First-principles data

DFT-r2SCAN run on YAlC (Cmcm), neutral Al vacancy finished: total magnetic moment change ΔM upon vacancy formation = 0.00 Bohr magnetons
DFT-r2SCAN run on Sm3Rh4Sn13 (Pm-3n) finished: average net Bader charge per Sm atom = 1.52 e, average net Bader charge per Rh atom = -1.05 e, average net Bader charge per Sn atom = -0.03 e
DFT-r2SCAN run on Ca3Ag2Ga2 (Pbcm) finished: formation energy from the elements = -0.4 eV per atom
r²SCAN+rVV10+SOC run on MgHg2ZnTe4 (P-4m2), on the lattice of CdHg2ZnTe4 finished: calculated Eg = 0.5 eV
DFT-r2SCAN run on Sn4Se5 (I4/m), +1.5% shear strain between [100] and [001] finished: mean nearest-neighbour distance = 2.807 Å, shortest bond length from Sn to its first coordination sphere = 2.802 Å, longest Sn bond length in the first coordination shell = 3.001 Å
r²SCAN+rVV10 run on Fr4K2BiSb (P-6m2) finished: electron DOS mass mde = 0.12 mₑ, electron effective density of states (Nc) at 300 K = 9.9e+17 cm^-3, energy of the next conduction band above the lowest one = 1.78 eV, hole effective mass mp* = 1.9 mₑ, hole DOS mass mdh = 4.0 mₑ, effective density of states for holes at T = 300 K = 2e+20 cm^-3
r²SCAN+U run on PbFeF5 (C2/c) finished: electron DOS mass mde = 24 mₑ, electron effective density of states (Nc) at 300 K = 2.9e+21 cm^-3, energy offset of the next same-spin conduction band = 0.13 eV, hole effective mass mp* = 1.5 mₑ, hole DOS mass mdh = 2.2 mₑ, effective density of states for holes at T = 300 K = 8.3e+19 cm^-3
Stillinger-Weber (force field) run on CdHgZn2Se4 (P-42m) finished: lowest q = 0 optical phonon frequency ν_opt (minus sign if imaginary) = 81.66 cm⁻¹
rigid-ion Morse (force field) run on K2NiF4-type Sr2SnO4 (I4/mmm) finished: average volume per atom = 15 Å³/atom
HSE06 with spin–orbit coupling run on Sr6CaSn(BO3)6 (R-3), holes (remark: The holes are so heavy that they may hop rather than move in bands, which the calculation assumes) finished: peak τ-scaled power factor σS²/τ at 300 K = 5.0 ×10¹⁰ W/(m K² s), peak τ-scaled power factor σS²/τ at 600 K = 5.8 ×10¹⁰ W/(m K² s), peak τ-scaled power factor σS²/τ at 900 K = 5.5 ×10¹⁰ W/(m K² s)
DFT-HSE06 run on CaNi2Fe(PO4)3 (Imma) finished: magnitude of the largest Fe magnetic moment within atomic spheres = 4.06 Bohr magnetons, magnitude of the largest Ni magnetic moment within atomic spheres = 1.73 Bohr magnetons
DFT-r2SCAN run on chopinite Mg3(PO4)2 finished: mean Bader atomic volume of magnesium = 4.9 Å3, mean Bader atomic volume of phosphorus = 2.7 Å3, mean Bader atomic volume of oxygen = 14.7 Å3
BEEF-vdW run on MnIr2 (C2/m) (remark: not the ground state; doubtful) finished: formation energy from the elements = -0.1 eV per atom
DFT-r2SCAN run on YScCu2Si2 (P-3m1) finished: 400–700 nm absorption cross section per volume of a sphere in water in the small-particle limit = 21 μm²/μm³, 700–1350 nm absorption cross section per volume of a sphere in water in the small-particle limit = 4.9 μm²/μm³
r²SCAN+rVV10 run on C8H7CdFO6 (P-1) finished: NN H–O separation = 0.97 Å, NN H–C separation = 1.08 Å, NN C–O separation = 1.25 Å, NN C–F separation = 1.34 Å, minimum C–C interatomic distance = 1.38 Å, NN Cd–O separation = 2.24 Å
DFT-r2SCAN run on CaW in contact with Al2O3 (remark: a learned potential made the glass; this method failed a lab check: effective work function on HfO₂) finished: effective gate work function φm,eff = 3.330 eV
r²SCAN with spin–orbit coupling run on AgZrF5 (Immm), electrons finished: S (600 K, doping 1e+18 cm⁻³) = -567 μV K⁻¹, S (600 K, doping 1e+19 cm⁻³) = -372 μV K⁻¹, S (600 K, doping 1e+20 cm⁻³) = -201 μV K⁻¹, S (600 K, doping 1e+21 cm⁻³) = -130 μV K⁻¹
DFT-HSE06 run on anti-ThCr2Si2-type Dy2BiO2, at 2.5 GPa finished: largest atomic spin magnetic moment = 4.921 Bohr magnetons
DFT-r2SCAN run on NbMn4Co (F-43m) finished: magnetic moment per atom = 1.7 μB/atom
r²SCAN+rVV10 run on C20H13BrO2S (P-1) finished: electron effective mass = 6.00 mₑ
PBEsol+DMFT run on RhPt6Au (P4/mmm), point defect Zn_Au, 1 in 4 finished: largest paramagnetic-state d-shell local moment at long times = 0.432 Bohr magnetons, maximum equal-time d-shell moment = 1.322 Bohr magnetons
r²SCAN+rVV10 with HSE06 band edges run on AgAuCl4 (C2/c), point defect Ag_i, in equilibrium with the phases into which the crystal would decompose (remark: further charges may be stable) finished: E_form at the VBM (q = +1) = -0.56 eV
r²SCAN+U run on CoO2 (C2/m) finished: magnetic moment per atom = 0.0 μB/atom
r²SCAN+rVV10 run on C7H8Cl2O4 (C2) finished: hole effective mass along [010] = 8.2 mₑ, hole effective mass at 2° from the normal to the bc plane = 20 mₑ
DFT-r2SCAN run on Ba3GeAlSn2 (Imm2) finished: mass per unit volume = 5.065 g/cm^3, mean nearest-neighbour distance = 3.051 Å, a = 4.581 Å, lattice parameter b = 5.232 Å, lattice parameter c = 20.49 Å, average of the 3 shortest interatomic distances from the Ge site = 2.691 Å
DFT-PBEsol run on KBiF4 (I4_1/amd) finished: formation energy from the elements = -2.6 eV per atom
r²SCAN+rVV10 run on BiMnSe2Br (Pnma), at 300 K finished: a-axis lattice thermal conductivity of a single 100 nm grain = 0.76 W/mK, lattice thermal conductivity along the b axis within a single 100 nm grain = 1.3 W/mK, single-grain lattice thermal conductivity κl (c axis, 100 nm grain) = 0.53 W/mK
r²SCAN with spin–orbit coupling run on LuCoSi (Pnma) finished: local orbital moment on Co for spin quantisation along the c axis = 0.049 Bohr magnetons
strained cells' levels (r²SCAN, without spin-orbit coupling) run on Ba2ZnN2 (I4/mmm) finished: deformation potential constant E1 for electrons = 3.8 eV
r²SCAN+rVV10 run on K3La2CeSe6 (C2/m) finished: magnetic moment per atom = 0.1 μB/atom
r²SCAN with HSE06 band edges run on AgAuO2 (P2_1/c), point defect V_O finished: (0/-) charge transition level above the VBM = 1.43 eV, (0/-) charge transition level below the CBM = 0.38 eV, (-/2-) charge transition level above the VBM = 1.78 eV, (-/2-) charge transition level below the CBM = 0.03 eV
r²SCAN+rVV10 run on Rb4Zr5O12 (R-3) finished: formation energy from the elements = -3.2 eV per atom